{"compound": "ordered CdSn0.75Ge0.25As2", "space_group": "C2", "method": "PBEsol", "alloy formation enthalpy from the I-42d parent compounds CdSnAs2 and CdGeAs2 [meV atom⁻¹]": 4.358}